NiCo<sub>2</sub>F<sub>6</sub> (P4<sub>2</sub>/mnm) was studied in r²SCAN+U, where its 3d-projected electron count per Ni site in the occupied bands equals 8.1, its normalized first moment of the occupied Ni 3d projected density of states about the VBM equals -2.57 eV, its 3d-projected electron count per Co site in the occupied bands equals 7.1, its normalized first moment of the occupied Co 3d projected density of states about the VBM equals -2.13 eV, its 2p-projected electron count per F site in the occupied bands equals 5.7 and its normalized first moment of the occupied F 2p projected density of states about the VBM equals -4.21 eV. Ni<sub>5</sub>Cu<sub>3</sub>Zn<sub>3</sub> (P1) was studied in r²SCAN, where its 3d-projected electron count per Ni site in the occupied bands equals 9.0, its DOS-weighted average of E − E<sub>F</sub> over occupied Ni 3d states equals -1.63 eV, its 3d-projected electron count per Cu site in the occupied bands equals 9.8, its DOS-weighted average of E − E<sub>F</sub> over occupied Cu 3d states equals -3.21 eV, its 3d-projected electron count per Zn site in the occupied bands equals 10 and its DOS-weighted average of E − E<sub>F</sub> over occupied Zn 3d states equals -7.57 eV. Within r²SCAN, NbMo<sub>2</sub> (I4/mmm) is found to have a 4d-projected electron count per Nb site in the occupied bands of 4.1, a DOS-weighted average of E − E<sub>F</sub> over occupied Nb 4d states of -2.38 eV, a 4d-projected electron count per Mo site in the occupied bands of 5.2 and a DOS-weighted average of E − E<sub>F</sub> over occupied Mo 4d states of -2.47 eV. Within r²SCAN+rVV10, BiAlSe<sub>2</sub> (R-3m) is found to have a 6s-projected electron count per Bi site in the occupied bands of 2.0, a DOS-weighted average of E − E<sub>F</sub> over occupied Bi 6s states of -10.84 eV, a 6p-projected electron count per Bi site in the occupied bands of 2.8, a DOS-weighted average of E − E<sub>F</sub> over occupied Bi 6p states of -2.78 eV, a 3p-projected electron count per Al site in the occupied bands of 1.8 and a 4p-projected electron count per Se site in the occupied bands of 4.6. LaRh<sub>3</sub> (R-3m) was studied in r²SCAN, where its 5d-projected electron count per La site in the occupied bands equals 2.1, its DOS-weighted average of E − E<sub>F</sub> over occupied La 5d states equals -2.52 eV, its 4f-projected electron count per La site in the occupied bands equals 0.2, its DOS-weighted average of E − E<sub>F</sub> over occupied La 4f states equals -1.70 eV, its 4d-projected electron count per Rh site in the occupied bands equals 8.2 and its DOS-weighted average of E − E<sub>F</sub> over occupied Rh 4d states equals -2.40 eV. Within r²SCAN+rVV10, K3Ce2NpSe6 (C2/m) is found to have a 3p-projected electron count per K site in the occupied bands of 6.0, a normalized first moment of the occupied K 3p projected density of states about the VBM of -14.41 eV, a 5d-projected electron count per Ce site in the occupied bands of 1.7, a 4f-projected electron count per Ce site in the occupied bands of 1.2, a normalized first moment of the occupied Ce 4f projected density of states about the VBM of -0.24 eV and a 6d-projected electron count per Np site in the occupied bands of 1.9. Sc<sub>3</sub>Pt<sub>2</sub>Ga<sub>3</sub> (P-62m) was studied in r²SCAN, where its 3d-projected electron count per Sc site in the occupied bands equals 1.8, its DOS-weighted average of E − E<sub>F</sub> over occupied Sc 3d states equals -2.57 eV, its 5d-projected electron count per Pt site in the occupied bands equals 9.0, its DOS-weighted average of E − E<sub>F</sub> over occupied Pt 5d states equals -3.94 eV, its 4s-projected electron count per Ga site in the occupied bands equals 1.2 and its DOS-weighted average of E − E<sub>F</sub> over occupied Ga 4s states equals -6.35 eV. Within r²SCAN+U, V(CO<sub>3</sub>)<sub>2</sub> (C2/c) is found to have a 3d-projected electron count per V site in the occupied bands of 2.9, a normalized first moment of the occupied V 3d projected density of states about the VBM of -3.76 eV, a 2p-projected electron count per C site in the occupied bands of 1.4, a normalized first moment of the occupied C 2p projected density of states about the VBM of -6.92 eV, a 2p-projected electron count per O site in the occupied bands of 4.7 and a normalized first moment of the occupied O 2p projected density of states about the VBM of -4.20 eV. Within r²SCAN, Pt<sub>8</sub>Al<sub>2</sub>Si (C2/m) is found to have a 5d-projected electron count per Pt site in the occupied bands of 9.0, a DOS-weighted average of E − E<sub>F</sub> over occupied Pt 5d states of -3.48 eV, a 3p-projected electron count per Al site in the occupied bands of 2.2, a DOS-weighted average of E − E<sub>F</sub> over occupied Al 3p states of -4.66 eV, a 3p-projected electron count per Si site in the occupied bands of 2.7 and a DOS-weighted average of E − E<sub>F</sub> over occupied Si 3p states of -5.40 eV. Within r²SCAN, Au<sub>2</sub>InBi (R-3m) is found to have a 6s-projected electron count per Bi site in the occupied bands of 1.9, a DOS-weighted average of E − E<sub>F</sub> over occupied Bi 6s states of -10.96 eV, a 6p-projected electron count per Bi site in the occupied bands of 3.1 and a DOS-weighted average of E − E<sub>F</sub> over occupied Bi 6p states of -3.20 eV. Cu<sub>3</sub>AuGe (Cmcm) was studied in r²SCAN, where its 3d-projected electron count per Cu site in the occupied bands equals 9.8, its DOS-weighted average of E − E<sub>F</sub> over occupied Cu 3d states equals -3.21 eV, its 5d-projected electron count per Au site in the occupied bands equals 9.7, its DOS-weighted average of E − E<sub>F</sub> over occupied Au 5d states equals -5.01 eV, its 4s-projected electron count per Ge site in the occupied bands equals 1.6 and its DOS-weighted average of E − E<sub>F</sub> over occupied Ge 4s states equals -9.15 eV. Within r²SCAN, Pd5BiAs (P4/mmm) is found to have a 4s-projected electron count per As site in the occupied bands of 1.6, a DOS-weighted average of E − E<sub>F</sub> over occupied As 4s states of -12.43 eV, a 4p-projected electron count per As site in the occupied bands of 3.4 and a DOS-weighted average of E − E<sub>F</sub> over occupied As 4p states of -5.16 eV. Ba<sub>6</sub>Sr<sub>2</sub>NiRh (Fm-3m) was studied in r²SCAN, where its 5p-projected electron count per Ba site in the occupied bands equals 6.0, its DOS-weighted average of E − E<sub>F</sub> over occupied Ba 5p states equals -14.10 eV, its 3d-projected electron count per Ni site in the occupied bands equals 9.2, its DOS-weighted average of E − E<sub>F</sub> over occupied Ni 3d states equals -1.13 eV, its 4d-projected electron count per Rh site in the occupied bands equals 9.1 and its DOS-weighted average of E − E<sub>F</sub> over occupied Rh 4d states equals -1.69 eV. Within r²SCAN, ZrRhAs (F-43m) is found to have a 4d-projected electron count per Zr site in the occupied bands of 2.9, a normalized first moment of the occupied Zr 4d projected density of states about the VBM of -2.32 eV, a 4d-projected electron count per Rh site in the occupied bands of 8.3, a normalized first moment of the occupied Rh 4d projected density of states about the VBM of -2.80 eV, a 4s-projected electron count per As site in the occupied bands of 1.6 and a normalized first moment of the occupied As 4s projected density of states about the VBM of -11.39 eV. ZrTaMo (Imma) was studied in r²SCAN, where its 4d-projected electron count per Zr site in the occupied bands equals 2.9, its DOS-weighted average of E − E<sub>F</sub> over occupied Zr 4d states equals -1.25 eV, its 5d-projected electron count per Ta site in the occupied bands equals 4.0, its DOS-weighted average of E − E<sub>F</sub> over occupied Ta 5d states equals -1.66 eV, its 4d-projected electron count per Mo site in the occupied bands equals 5.4 and its DOS-weighted average of E − E<sub>F</sub> over occupied Mo 4d states equals -1.82 eV. Within r²SCAN+rVV10, C<sub>14</sub>H<sub>12</sub>F<sub>2</sub>MnO<sub>6</sub> (P2<sub>1</sub>/c) is found to have a 3d-projected electron count per Mn site in the occupied bands of 5.2, a normalized first moment of the occupied Mn 3d projected density of states about the VBM of -1.58 eV, a 1s-projected electron count per H site in the occupied bands of 0.6, a normalized first moment of the occupied H 1s projected density of states about the VBM of -7.29 eV, a 2p-projected electron count per C site in the occupied bands of 2.5 and a normalized first moment of the occupied C 2p projected density of states about the VBM of -5.82 eV.